First-principles data

compound, space group, functional, result
CaCu5Si2, Immm, DFT (r2SCAN), second-order elastic constant C44 18.9 GPa; second-order elastic constant C55 59.6 GPa; second-order elastic constant C66 51.7 GPa
FeSi-type TcSi, -, DFT (r2SCAN), second-order elastic constant C11 336 GPa; second-order elastic constant C12 195 GPa; second-order elastic constant C44 143 GPa
tetragonal SrCaBiF₂, No. 107, DFT (r2SCAN), second-order elastic constant C11 77.6 GPa; second-order elastic constant C12 42.8 GPa; second-order elastic constant C13 30.7 GPa; second-order elastic constant C33 91.9 GPa; second-order elastic constant C44 26.7 GPa; second-order elastic constant C66 23.6 GPa
RbMnF4·H2O, C2/c, r2SCAN+U, second-order elastic constant C46 0.2 GPa